Calculated properties

Q: What does G0W0 from HSE06 give for spinel MnFe<sub>2</sub>O<sub>4</sub> (using the r2SCAN+U-optimized structure)?
A: The calculated minimum direct band gap is 2.36 eV.

Task: estimate the r2SCAN result for La<sub>6</sub>Ir<sub>3</sub>Au<sub>2</sub> [C2/m].
Answer: La–Ir nearest-neighbor distance 2.83 Å and La–Au nearest-neighbor distance 3.16 Å

Task: estimate the r2SCAN result for TbCoC [P4<sub>2</sub>/mmc].
Answer: plasma frequency 0.89 eV, root-mean-square Fermi velocity 1.54 ×10⁵ m/s, electrical resistivity times electron MFP 102 ×10⁻¹⁶ Ω m², minimum plasma energy ħω_p 0.73 eV, highest plasma frequency ω<sub>p</sub> in any direction 0.97 eV and figure of merit ρλ along the optimal transport axis 91.1 ×10⁻¹⁶ Ω m²

Task: estimate the r2SCAN+rVV10 and r2SCAN result for NaTbSe<sub>2</sub> [R-3m].
Answer: Fröhlich α (electrons) 1.73, polaron binding energy for electrons 47 meV, effective mass of the electron polaron 0.69 m0, hole Fröhlich coupling constant 1.94, E<sub>b</sub> (hole polaron) 53 meV and m* (hole polaron) 1.1 m0

Q: What does AM05 give for ordered Mg<sub>0.5</sub>Hg<sub>0.5</sub>Se<sub>0.75</sub>Te<sub>0.25</sub> [P3m1] ((0001)-plane biaxial strain: -1%)?
A: The strain energy E<sub>s</sub> is 1.435 meV atom⁻¹ and the half-trace of the in-plane stress tensor (compression negative) is -0.771 GPa.

Q: What does rev-vdW-DF2 give for P<sub>2</sub>OS<sub>2</sub> [C2/m]?
A: The volume is 17 Å³ per atom.

Task: estimate the r2SCAN+rVV10 result for C4H20N4O6P2Zn [P21/c].
Answer: incompressibility 30 GPa

Task: estimate the r2SCAN+U result for BaFe<sub>4</sub>Ti<sub>2</sub>O<sub>11</sub> [C2/c].
Answer: valence band effective density of states N<sub>v</sub> at 300 K 1.9e+20 cm^-3, energy separation to the next valence band of the same spin 0.02 eV and magnitude of the VBM offset between spin channels 0.28 eV

Task: estimate the r2SCAN result for Rb<sub>2</sub>AgPbF<sub>6</sub> [Fm-3m].
Answer: calculated bandgap energy 0.0 eV

Task: estimate the PBEsol+SOC result for Co<sub>2</sub>NiAl [Fm-3m].
Answer: average DOS within approximately ±0.2 eV of the Fermi level 1.001 states/eV per atom, maximum atom-resolved spin moment 0.980 μ_B and maximum absolute site-resolved orbital moment m<sub>orb</sub> 0.055 μ_B

Q: What does r2SCAN give for ZrMnRu<sub>2</sub> [P4/mmm]?
A: The DOS at E<sub>F</sub> is 0.47 per eV per atom.

Q: What does r2SCAN give for KCuTiSeS<sub>2</sub> [P2<sub>1</sub>/m]?
A: The electric field gradient (EFG) V<sub>zz</sub> at potassium nuclei is -1.40 ×10²¹ V/m², the potassium electric field gradient (EFG) asymmetry parameter is 0.44, the K quadrupolar coupling magnitude is 2.04 MHz, the frequency of the uppermost K NQR line is 1.06 MHz, the electric field gradient (EFG) V<sub>zz</sub> at copper nuclei is 0.84 ×10²¹ V/m² and the copper electric field gradient (EFG) asymmetry parameter is 0.25.

Task: estimate the r2SCAN result for EuGe [Cmcm].
Answer: incompressibility 51 GPa

Task: estimate the r2SCAN+rVV10 result for ordered La<sub>3</sub>PTe<sub>1.5</sub>S<sub>0.5</sub> [C2/m].
Answer: calculated bandgap energy 0.0 eV

Task: estimate the r2SCAN result for TaPdAu<sub>2</sub> [P2<sub>1</sub>/m].
Answer: enthalpy of formation -0.2 eV per atom

Q: What does PET-MAD-S 1.6 (machine-learned potential) give for ordered K<sub>0.4</sub>Na<sub>0.6</sub>H [C2/m]?
A: The incompressibility is 17 GPa.

Q: What does r2SCAN give for Mg<sub>2</sub>Ni<sub>3</sub>Ir [P6<sub>3</sub>/mmc]?
A: The average volume of magnesium atoms by Bader partitioning is 5.5 Å^3, the average volume of nickel atoms by Bader partitioning is 15.1 Å^3 and the average volume of iridium atoms by Bader partitioning is 24.8 Å^3.

Task: estimate the mBJ result for ordered Ga<sub>0.4</sub>Al<sub>0.6</sub>P<sub>0.6</sub>As<sub>0.4</sub> [Imm2] (external pressure of 1 GPa).
Answer: calculated min. direct gap 2.321 eV

Task: estimate the r2SCAN result for Eu<sub>3</sub>Ni<sub>13</sub>B<sub>2</sub> [P6/mmm].
Answer: volume 13 Å³ per atom

Q: What does r2SCAN give for WRu5Ga4 [P4/mmm]?
A: The imaginary part of the interband dielectric function at 3 eV is 16 and the imaginary part of the interband dielectric function at 5 eV is 10.

Q: What does r2SCAN+rVV10 give for Sr<sub>3</sub>Pt<sub>3</sub>Bi<sub>4</sub> [I-43d]?
A: The elastic stiffness C11 is 87.7 GPa, the elastic stiffness C12 is 50.3 GPa and the elastic stiffness C44 is 13.9 GPa.

Task: estimate the r2SCAN result for NbFeSi [Pnma].
Answer: incompressibility 183 GPa

Q: What does HSE06+D3(BJ) give for ordered Hf<sub>0.5</sub>Ti<sub>0.5</sub>Te<sub>3</sub> [Pm]?
A: The volume is 26 Å³ per atom.

Task: estimate the r2SCAN+rVV10 result for Fm-3m Pt(111) on P42/nmc ZrO2(101) (remark: this method failed a lab check: work of separation).
Answer: work of separation 1.37 J/m2